C₁₂H₁₇NOZn in P-1, triclinic was studied in r²SCAN+rVV10, where its V_zz at the N nucleus equals 4.69 ×10²¹ V/m², its (V_xx − V_yy)/V_zz at the N site equals 0.58, its absolute value of eQV_zz/h at the nitrogen nucleus equals 2.32 MHz, its frequency of the uppermost N NQR line equals 2.07 MHz, its V_zz at the Zn nucleus equals -17.0 ×10²¹ V/m² and its (V_xx − V_yy)/V_zz at the Zn site equals 0.36. Within DFT (r2SCAN), LiSr₂BeB₃O₈ in P2₁/c, monoclinic is found to have a CBM effective mass of 0.57 m_0. Within r²SCAN+rVV10, SnSrK₂Cl₆ in R3, rhombohedral is found to have a mean net atomic charge of K from Bader analysis of 0.87 e, a mean net atomic charge of Sr from Bader analysis of 1.62 e, a mean net atomic charge of Sn from Bader analysis of 1.37 e and a mean net atomic charge of Cl from Bader analysis of -0.79 e. BaN₂H₆S₂ in P-1, triclinic was studied in r²SCAN+rVV10, where its effective hole mass along a direction 2° from the a axis equals 0.81 m_0, its hole mass m_h at 2° off the b-axis equals 1.8 m_0 and its hole mass 2° off the ab-plane normal equals 20 m_0. Ti₂CdCaO₆ in R3, rhombohedral was studied in DFT (r2SCAN), where its mass per unit volume equals 4.78 g/cm³, its E_compound − E_competing phases equals 17 meV per atom and its E_coh equals 5.94 eV/atom. CdTbRbTe₃ in Cmcm, orthorhombic was studied in hybrid DFT (HSE06) (remark: 4f levels left out), where its calculated energy band gap equals 2.16 eV. CuAg₄ in P4/mmm, tetragonal was studied in hybrid DFT (HSE06) (remark: doubtful: it includes the strain energy of another functional's geometry), where its formation enthalpy equals 0.04 eV/atom. Within r²SCAN+rVV10, C₁₇H₁₁Cl₂CuHgN₅ in P-1, triclinic is found to have an E_above_hull of 278 meV per atom, an E_coh of 5.09 eV/atom, a mass per unit volume of 2.35 g/cm³ and a formation energy per atom including spin-orbit coupling of 0.001 eV/atom. Pt₆YB₂ in P6/mmm, hexagonal was studied in DFT (r2SCAN), where its elastic tensor component C11 equals 305 GPa, its elastic tensor component C12 equals 153 GPa, its elastic tensor component C13 equals 107 GPa, its elastic tensor component C33 equals 411 GPa and its elastic tensor component C44 equals 20.7 GPa. Within DFT (r2SCAN), GaPdPt₂ in P4/mmm, tetragonal is found to have a density of states N(E) averaged over approximately E_F ± 0.2 eV of 0.468 states/eV per atom, a mean Fermi velocity ⟨v_F⟩ of 6.883 10⁵ m/s, a direction-averaged Drude plasma frequency of 6.820 eV, an ω_p (basal plane) of 6.929 eV, a bare c-axis plasma frequency ω_p,c of 6.596 eV and a ρ × λ (directional average) of 8.450 10⁻¹⁶ Ω m². Within DFT (r2SCAN), palladium(II) sulfate (PdSO₄) in P4₂/m, tetragonal (at 600 K) is found to have an upper cut-off frequency enclosing 50% of the integrated spectral thermal conductivity κ(ω) of 69 1/cm and an upper cut-off frequency enclosing 90% of the integrated spectral thermal conductivity κ(ω) of 167 1/cm. Within HISS, a (001)-oriented surface of indium(III) phosphide (InP) in P4₂/mnm, tetragonal (18.7 Å film) is found to have a surface electron affinity χ of 3.98 eV. Measurements on InP (F-43m) find a surface electron affinity of 4.4 eV (approximate value). Conduction-band electrons in moganite (silicon dioxide) was studied in r²SCAN with spin–orbit coupling, where its S at carrier concentration 1e+18 cm⁻³ and T = 600 K equals -494 μV/K, its S at carrier concentration 1e+19 cm⁻³ and T = 600 K equals -299 μV/K and its S at carrier concentration 1e+20 cm⁻³ and T = 600 K equals -124 μV/K. Within DFT (r2SCAN), AgNa₂PS₄ in Pmn2₁, orthorhombic is found to have an electronic band gap at the r2SCAN level without SOC of 2.29 eV. Mg₂CaBaSr₂P₂As₂ in Cm, monoclinic was studied in DFT (r2SCAN), where its cell volume per atom equals 28.1 Å³/atom. O in place of As at the interface of Al(001) on GaAs(001), ending in As (1.56×10¹⁴ per cm²) was studied in DFT (r2SCAN) (remark: a nearly equal site gives another shift; an idealized interface; this method failed its lab check on Si and Ge), where its n-type Schottky barrier height equals 0.22 eV and its φ_B,p equals 0.74 eV. BiSn₂Ti₈ in C2/m, monoclinic was studied in DFT (r2SCAN) (remark: metallic, and in good metals electrons carry most of the heat), where its bulk/shear modulus ratio equals 2.17, its longitudinal sound velocity v_L equals 4.99 km s⁻¹, its transverse speed of sound equals 2.67 km s⁻¹, its average acoustic velocity equals 2.98 km s⁻¹, its Θ_D equals 334 K and its minimum phonon thermal conductivity equals 0.82 W/m-K. Within DFT (r2SCAN), baddeleyite titania is found to have a formation enthalpy of -3.29 eV/atom. Experiment gives TiO2 (phase not stated) a formation enthalpy of -944.7 kJ/mol (298 K). Within DFT (r2SCAN), iron (Fe) in R-3m, rhombohedral is found to have a color coordinate L* of 80, a CIELAB a* of 1, a yellowness (b*) of 1 and a colour coordinate C* (CIELAB) of 2. Cr₄GaSe₈ in F-43m, cubic (at 600 K) was studied in DFT (r2SCAN) (remark: metallic, and in good metals electrons carry most of the heat; the lattice part leaves out scattering by electrons, so may be too high), where its lattice component of thermal conductivity (κ_l) equals 3.1 W/m-K, its isotopically pure lattice thermal conductivity equals 3.1 W/m-K, its lattice thermal conductivity κ_L for 100 nm grains equals 2.1 W/m-K, its lattice heat diffusivity equals 1.7 mm²/s, its ρc_v equals 1.88 MJ/(m³ K) and its heat-capacity-weighted anharmonic linewidth-to-frequency ratio in percent equals 1.8. Within DFT (r2SCAN), Nd₂LiHO₃ in Immm, orthorhombic is found to have a wavenumber of the most intense infrared band of 296 1/cm, an IR intensity of the most intense mode of 1244 km/mol, a total integrated IR intensity of 7417 km/mol and a frequency of the highest polar LO mode of 1468 1/cm. Mo₂V₃Nb in P4/mmm, tetragonal was studied in DFT (r2SCAN), where its imaginary dielectric function ε_2 (interband only) at 0.5 eV equals 103, its imaginary dielectric function ε_2 (interband only) at 0.75 eV equals 62, its imaginary dielectric function ε_2 (interband only) at 1 eV equals 33, its imaginary dielectric function ε_2 (interband only) at 1.25 eV equals 28, its imaginary dielectric function ε_2 (interband only) at 1.5 eV equals 29 and its imaginary dielectric function ε_2 (interband only) at 2 eV equals 29. Within hybrid DFT (HSE06), Li hopping between interstitial positions in silicon nitride (Si₃N₄) (β-phase, q=+1) (remark: this method missed its lab check) is found to have a ΔE_m ([0 0 1] direction) of 0.03 eV. Within DFT (r2SCAN), CoMoNb₂ in P4/mmm, tetragonal is found to have a plasma energy of 5.36 eV, a square root of the mean-square Fermi velocity of 5.41 ×10⁵ m/s, a product of resistivity and mean free path of 10.5 ×10⁻¹⁶ Ω m², a minimum unscreened plasma frequency of 5.17 eV, a plasma frequency along the direction where it is highest of 5.73 eV and a ρλ along the most favorable axis of 9.09 ×10⁻¹⁶ Ω m². Within r²SCAN+rVV10, Na2TeBr6 in R-3 is found to have a V_zz at the Na nucleus of 0.16 ×10²¹ V/m², a (V_xx − V_yy)/V_zz at the Na site of 0.00, an absolute value of eQV_zz/h at the sodium nucleus of 0.403 MHz, a frequency of the uppermost Na NQR line of 0.202 MHz, a V_zz at the Te nucleus of 0.193 ×10²¹ V/m² and a (V_xx − V_yy)/V_zz at the Te site of 0.00. Co on Mg's site in wolframite-type MgMoO4 in P2/c was studied in r²SCAN with HSE06 band edges (remark: further charges may be stable), where its no. of unpaired electrons for defect charge +3 equals 2, its no. of unpaired electrons for defect charge +1 equals 4 and its no. of unpaired electrons for defect charge 0 equals 3. Al₂Ga₃PAs₄ in R3m, rhombohedral was studied in GFN1-xTB (tight binding) (remark: without LO-TO splitting), where its highest phonon wavenumber at q = 0 (without LO–TO splitting) equals 355 1/cm. Within WC, Nb₂TaGe₂ in P4/mbm, tetragonal (remark: doubtful: it includes the strain energy of another functional's geometry) is found to have a formation enthalpy of -0.42 eV/atom. orthorhombic CaTiO3 in Pnma was studied in an optimally tuned hybrid (PBE-based), where its min. direct gap minus E_g (optimally tuned hybrid DFT) equals 0.00 eV, its tuned percentage of short-range HF exchange equals 23.3 % and its position variance ⟨r²⟩ − ⟨r⟩² of the tuning Wannier function equals 1.14 Å². Within r²SCAN+rVV10, a neutral Zn-site vacancy (V_{Zn}) (site 3 of 3) in Zn₃Cd₂MgSe₆ in Cm, monoclinic (36-atom cell) (remark: doubtful: the moment doesn't fit the electron count, so bands are partly filled on this k-mesh) is found to have a total magnetic moment per cell of 1.218 Bohr magnetons and a maximum local spin moment of 0.181 Bohr magnetons. Within PET-OMAD-S (machine-learned potential), AuCaBa₂ in Pmmn, orthorhombic (remark: without LO-TO splitting) is found to have a highest phonon wavenumber at q = 0 (without LO–TO splitting) of 152 1/cm. Within r²SCAN+rVV10, Fd-3m Ge(110) with a Fddd Ag₂SO₄(011) overlayer is found to have an interface separation energy of 1.16 J m⁻², a shortest interatomic distance across the interface of 1.93 angstrom and an interface dipole of 0.0786 eV.